Computed values

* TaCoRuIr in Pmmm: r2SCAN elastic constant C44 204 GPa, elastic constant C55 191 GPa, elastic constant C66 184 GPa
* Ba2CoO4 in Cmcm: HSE06 theoretical band-gap energy 3.14 eV
* PaZr2 in P-6m2: r²SCAN+rVV10 atomic volume 23.2 Å^3/atom
* AgMg2InSe4 in I-42m, Sm on Ag's site, in the growth that favours it most: r²SCAN+rVV10 with HSE06 band edges (remark: further charges may be stable) E_f(q = +2, E_F = E_VBM) -0.24 eV, E_f(q = 0, E_F = E_VBM) 3.37 eV
* amorphous Fe0.65B0.24Ni0.11 alloy: r2SCAN (remark: a learned potential made the glass; this method failed its lab check) κ_lat at room temperature 0.92 W m-1 K-1
* Al5N3P2 in I4/mmm: PBEsol heat of formation -0.48 eV/atom
* Rb3CuO2F2 in Cmcm, (150) surface: r²SCAN+rVV10 surface energy σ 0.40 J m⁻²
* interface of In0.875Ga0.125As0.375Sb0.625 with InAlSb (31.25% In) (substrate: In0.6875Al0.3125Sb(001)): HSE06 + SOC (remark: a layer has next to no gap) CBO (In0.3125Al0.6875Sb relative to In0.875Ga0.125As0.375Sb0.625) 1.106 eV, VBO (In0.875Ga0.125As0.375Sb0.625 relative to In0.3125Al0.6875Sb) 0.120 eV, theoretical energy gap of In0.875Ga0.125As0.375Sb0.625 -0.137 eV, theoretical energy gap of In0.3125Al0.6875Sb 1.089 eV
* NH4La(SO4)2 in P2_1/m, holes: r²SCAN + SOC (remark: The holes are so heavy that they may hop rather than move in bands, which the calculation assumes) thermopower S with 1e+18 carriers/cm³ at room temperature 767 uV/K, thermopower S with 1e+19 carriers/cm³ at room temperature 568 uV/K, thermopower S with 1e+20 carriers/cm³ at room temperature 372 uV/K, thermopower S with 1e+21 carriers/cm³ at room temperature 188 uV/K
* Cu2ZnO4 in I4_1/a: r2SCAN (remark: without LO-TO splitting) highest-frequency Γ mode without LO–TO splitting 658 1/cm
* monoclinic As2Se3 in P2_1/c, Ge atom occupying an As lattice site (GeAs), site 4e at 0.37 0.2 0.76: DD-RSH-CAM (remark: further charges may be stable) transition level ε(1+/1-) measured from the VBM 0.99 eV, transition level ε(1+/1-) measured down from the CBM 1.26 eV
* Ca3ZnON2 in P4/mmm: r2SCAN energy separation between the two highest valence bands 0.00 eV
* Ag2CdSnS4 in Pc, Sb atom occupying a Sn lattice site (SbSn), in the growth that favours it most: r²SCAN+rVV10 with HSE06 band edges (remark: further charges may be stable) E_f(q = +1, E_F = E_VBM) -0.20 eV, E_f(q = 0, E_F = E_VBM) 0.91 eV, E_f(q = -1, E_F = E_VBM) 1.91 eV
* Rb6O(AsO4)Cl in F-43m: r²SCAN+rVV10 principal EFG component V_zz at the Rb site 9.94 ×10²¹ V/m², (V_xx − V_yy)/V_zz at the Rb site 0.59, magnitude of C_Q(Rb) 32.1 MHz, highest nuclear quadrupole resonance frequency of rubidium 16.9 MHz, principal EFG component V_zz at the As site 0.00 ×10²¹ V/m², principal EFG component V_zz at the Cl site 0.00 ×10²¹ V/m²
* Y3NiAlS7 in P6_3, at 300 K: r2SCAN lattice heat conductivity 2.0 W m-1 K-1, κ_L (isotopically pure) 2.0 W m-1 K-1, phonon thermal conductivity for a grain size of 100 nm 1.4 W m-1 K-1, thermal diffusivity of the lattice 1.1 mm²/s, isochoric heat capacity per unit volume 1.83 MJ/(m³ K), heat-capacity-weighted anharmonic linewidth-to-frequency ratio in percent 2.0
* MnAs (10-10)/Cu (110) interface, fit 4: r²SCAN+rVV10 ideal work of separation 2.06 J m⁻², shortest nearest-neighbor distance across the interface 2.39 Å, contact potential across the interface 0.349 eV